Formula, Symmetry, Theory, Result
C6H8I4N4Pb, C2/c, r2SCAN+rVV10, "electrons per atom (filled shells, Pb 6s) 2.0; band centre from the valence band top (filled shells, Pb 6s) -7.08 eV; electrons per atom (filled shells, Pb 6p) 1.6; band centre from the valence band top (filled shells, Pb 6p) -3.28 eV; electrons per atom (filled shells, C 2p) 2.4; band centre from the valence band top (filled shells, C 2p) -6.33 eV"
LiLu2OsO6, P21/c, r2SCAN meta-GGA, "electrons per atom (filled shells, Lu 5d) 1.2; band centre from the valence band top (filled shells, Lu 5d) -4.37 eV; electrons per atom (filled shells, Lu 4f) 14; band centre from the valence band top (filled shells, Lu 4f) -3.30 eV; electrons per atom (filled shells, Os 5d) 5.3; band centre from the valence band top (filled shells, Os 5d) -4.59 eV"
RbTi2SbO6, C2/c, r2SCAN meta-GGA, "electrons per atom (filled shells, Rb 4p) 5.9; band centre from the valence band top (filled shells, Rb 4p) -9.08 eV; electrons per atom (filled shells, Ti 3d) 2.1; band centre from the valence band top (filled shells, Ti 3d) -3.17 eV; electrons per atom (filled shells, Sb 5s) 1.5; band centre from the valence band top (filled shells, Sb 5s) -5.52 eV"
CsNaPtSb2, Cmcm, r2SCAN+rVV10, "electrons per atom (filled shells, Cs 5p) 6.0; band centre from the valence band top (filled shells, Cs 5p) -9.51 eV; electrons per atom (filled shells, Pt 5d) 9.2; band centre from the valence band top (filled shells, Pt 5d) -2.76 eV; electrons per atom (filled shells, Sb 5s) 1.7; band centre from the valence band top (filled shells, Sb 5s) -9.19 eV"
ScTi5Ga3, P63/mcm, r2SCAN meta-GGA, "electrons per atom (filled shells, Ga 4p) 2.7; band centre from the Fermi level (filled shells, Ga 4p) -2.38 eV"
Ca2Pt2Al3Sn, Cm, r2SCAN meta-GGA, "electrons per atom (filled shells, Pt 5d) 9.1; band centre from the Fermi level (filled shells, Pt 5d) -4.00 eV; electrons per atom (filled shells, Al 3p) 2.4; band centre from the Fermi level (filled shells, Al 3p) -3.07 eV; electrons per atom (filled shells, Sn 5s) 1.5; band centre from the Fermi level (filled shells, Sn 5s) -7.65 eV"
K2Te3, Pnma, r2SCAN+rVV10, "electrons per atom (filled shells, K 3p) 6.0; band centre from the valence band top (filled shells, K 3p) -14.07 eV; electrons per atom (filled shells, Te 5s) 1.9; band centre from the valence band top (filled shells, Te 5s) -10.63 eV; electrons per atom (filled shells, Te 5p) 4.5; band centre from the valence band top (filled shells, Te 5p) -2.12 eV"
Ca2AcSnN, P4/mmm, r2SCAN+rVV10, "electrons per atom (filled shells, Sn 5p) 3.6; band centre from the Fermi level (filled shells, Sn 5p) -1.51 eV; electrons per atom (filled shells, N 2p) 4.4; band centre from the Fermi level (filled shells, N 2p) -2.45 eV"